Simulation summary

Formula & Space group & Functional & Calculated absorption onset relative to the band gap [eV] & Optical absorption edge at 10 μm⁻¹ (direct transitions only) [eV] & α at 589 nm (direct transitions only) [per μm] & Maximum theoretical PV efficiency for a 0.5-micrometer-thick absorber (direct absorption only) [%] \\
\hline
Ag8TiS6 & Pna21 & r²SCAN shifted to the HSE06 gap & 0.24 & 2.37 & 4.0 & 24.2 \\